r²SCAN predicts that TiNb5Rh4Cu4Al2 (Fmm2) has a density ρ of 8.536 g/cm^3, a mean nearest-neighbor separation of 2.541 Å, a lattice parameter a of 8.710 Å, a b lattice parameter of 8.777 Å, a length of lattice vector c of 12.54 Å and an average distance between Ti and its 4 nearest neighbours of 2.594 Å.
r²SCAN predicts that cubic ZrCu4Ga (F-43m, #216) has a density ρ of 8.363 g/cm^3, a mean nearest-neighbor separation of 2.582 Å, a lattice parameter a of 6.908 Å and a mean bond length between the Ga site and its 16 nearest neighbours of 2.896 Å.
r2SCAN+rVV10 predicts that monoclinic Sn2PbGeSe2Te2 (Pm, #6) has a density ρ of 6.603 g/cm^3, a mean nearest-neighbor separation of 2.759 Å, a lattice parameter a of 4.673 Å, a b lattice parameter of 4.247 Å, a length of lattice vector c of 11.79 Å and a conventional-cell β of 90.34 deg.
r2SCAN+rVV10 gives melt-quenched amorphous ZrO2–TiO2–Al2O3–HfO2 (74.3 mol% ZrO2, 14.7 mol% TiO2, 4.7 mol% Al2O3, 6.3 mol% HfO2) (remark: a learned potential made the glass) a density ρ of 5.48 g/cm^3.
r2SCAN+rVV10 predicts that rhombohedral ScInSe2 (R-3m, #166) has a density ρ of 5.26 g/cm^3, an energy above the convex hull of competing phases of 35 meV atom⁻¹ and an E_coh of 4.42 eV atom⁻¹.
r²SCAN gives ZrNbC2 (R-3m) a density ρ of 7.16 g/cm^3, an energy above the convex hull of competing phases of -4 meV atom⁻¹, an E_coh of 7.68 eV atom⁻¹ and a density of states at the Fermi level of 0.31 per eV per atom.
r²SCAN gives monoclinic InAl3N3As (Pm, #6) a density ρ of 4.597 g/cm^3, a mean nearest-neighbor separation of 1.979 Å, a lattice parameter a of 5.647 Å, a b lattice parameter of 3.391 Å, a length of lattice vector c of 5.898 Å and a conventional-cell β of 90.00 deg.
r²SCAN gives tetragonal InSbO4 (I41/amd, #141) a density ρ of 6.144 g/cm^3, a mean nearest-neighbor separation of 1.926 Å, a lattice parameter a of 6.933 Å, a length of lattice vector c of 6.760 Å and a mean bond length between the Sb site and its 4 nearest neighbours of 1.880 Å. Measurements on InSbO4 (tetragonal, P42/mnm) find a density of 6.89 g/cm³ (calculated from lattice parameters).
r²SCAN gives tetragonal Mo2NH (I41/amd, #141) a density ρ of 9.14 g/cm^3, an E_coh of 4.79 eV atom⁻¹ and a density of states at the Fermi level of 0.469 per eV per atom.
PBEsol predicts that trigonal NaScSe2 (P3m1, #156) has a density ρ of 3.763 g/cm^3, a mean nearest-neighbor separation of 2.716 Å, a lattice parameter a of 3.918 Å, a length of lattice vector c of 7.496 Å and a mean bond length between the Na site and its 4 nearest neighbours of 2.837 Å.
r2SCAN+U gives triclinic FrFe2Cl7 (P-1, #2) a density ρ of 3.25 g/cm^3 and an energy above the convex hull of competing phases of 23 meV atom⁻¹.
r2SCAN+rVV10 gives VW2Se6 (P-31m) a density ρ of 8.007 g/cm^3, a mean nearest-neighbor separation of 2.496 Å, a lattice parameter a of 5.765 Å, a length of lattice vector c of 6.430 Å and a mean bond length between the W site and its 6 nearest neighbours of 2.535 Å.
r2SCAN+rVV10 predicts that melt-quenched amorphous In6As34Se60 (at.%) (remark: a learned potential made the glass) has a density ρ of 4.56 g/cm^3.
r²SCAN gives CeNiGa2 (Cmmm) a density ρ of 7.41 g/cm^3, an energy above the convex hull of competing phases of -15 meV atom⁻¹, an E_coh of 4.22 eV atom⁻¹ and a density of states at the Fermi level of 0.79 per eV per atom.
r2SCAN+rVV10 gives melt-quenched amorphous Ge31Sb27Te25S17 (at.%) (remark: a learned potential made the glass) a density ρ of 5.206 g/cm^3, a Young's modulus of 29.255 GPa, a mean coordination of 2.973, an average bond distance of 2.650 Å and an E_form of -0.003 eV atom⁻¹.
r²SCAN gives triclinic Sc4Ti3O12 (P-1, #2) a density ρ of 4.20 g/cm^3 and an E_coh of 6.99 eV atom⁻¹.
r²SCAN predicts that orthorhombic Pt2Ga (Pmma, #51) has a density ρ of 17.06 g/cm^3, an energy above the convex hull of competing phases of -9 meV atom⁻¹, an E_coh of 5.31 eV atom⁻¹ and a density of states at the Fermi level of 0.15 per eV per atom.
r²SCAN gives trigonal Ca2In6Sn (P-3m1, #164) (remark: elastically unstable) a density ρ of 5.97 g/cm^3.
r2SCAN+rVV10 gives melt-quenched amorphous Ta2O5–ZnO (83.5 mol% Ta2O5, 16.5 mol% ZnO) (remark: a learned potential made the glass) a density ρ of 7.561 g/cm^3, a Young's modulus of 97.4 GPa, an average cation coordination number of 5.58, an average bond distance of 1.964 Å and an E_form of -2.95 eV atom⁻¹.
r2SCAN+rVV10 gives melt-quenched amorphous Al2O3–SiO2–HfO2 (42.9 mol% Al2O3, 37.1 mol% SiO2, 20 mol% HfO2) (remark: a learned potential made the glass) a density ρ of 4.014 g/cm^3, a Young's modulus of 123.433 GPa, an average cation coordination number of 4.668, an average bond distance of 1.828 Å and an E_form of -3.198 eV atom⁻¹.
r2SCAN+rVV10 gives Cs8CrO5(N3)3F (P1) a density ρ of 3.95 g/cm^3 and an E_coh of 3.99 eV atom⁻¹.
r²SCAN gives monoclinic Cu2ZnSiTe2Se2 (C2, #5) a density ρ of 5.54 g/cm^3, an energy above the convex hull of competing phases of 37 meV atom⁻¹ and an E_coh of 3.28 eV atom⁻¹.
r2SCAN+rVV10 predicts that orthorhombic NdScTe3 (Cmcm, #63) (no spin) has a density ρ of 6.27 g/cm^3 and a density of states at the Fermi level of 0.024 per eV per atom.
r²SCAN gives monoclinic FePdPt (C2/m, #12) a density ρ of 13.74 g/cm^3, an energy above the convex hull of competing phases of 7 meV atom⁻¹, an E_coh of 5.06 eV atom⁻¹ and a density of states at the Fermi level of 0.54 per eV per atom.
r²SCAN predicts that Ta7(P2O7)8 (P-1) has a density ρ of 4.02 g/cm^3, an energy above the convex hull of competing phases of 43 meV atom⁻¹ and an E_coh of 5.89 eV atom⁻¹.
r²SCAN gives triclinic NiHf7O16 (P1, #1) (no spin) a density ρ of 9.60 g/cm^3 and an E_coh of 7.31 eV atom⁻¹.
r2SCAN+rVV10 gives KBa2Ag3Te6 (Immm) a density ρ of 6.35 g/cm^3, an energy above the convex hull of competing phases of -10 meV atom⁻¹, an E_coh of 3.45 eV atom⁻¹ and a density of states at the Fermi level of 0.10 per eV per atom.
r2SCAN+D4 gives orthorhombic GeSe (Pnma, #62) (no spin) a density ρ of 4.90 g/cm^3. When GeSe (orthorhombic, Pnma) is measured, the density is 5.6 g/cm³ (298 K).
r²SCAN gives monoclinic CaAlSnGe2 (Cm, #8) a density ρ of 4.566 g/cm^3, a mean nearest-neighbor separation of 2.745 Å, an average distance between Al and its 4 nearest neighbours of 2.689 Å and an average distance between Sn and its 4 nearest neighbours of 2.689 Å.
r²SCAN predicts that Ni2Pd3 (C2/c) has a density ρ of 10.8 g/cm^3.
r2SCAN+rVV10 gives melt-quenched amorphous As19Te81 (at.%) (remark: a learned potential made the glass) a density ρ of 5.59 g/cm^3.
r²SCAN predicts that Zr4Ru7As6 (Im-3m) has a density ρ of 9.39 g/cm^3, an energy above the convex hull of competing phases of -25 meV atom⁻¹, an E_coh of 5.72 eV atom⁻¹ and a density of states at the Fermi level of 0.48 per eV per atom.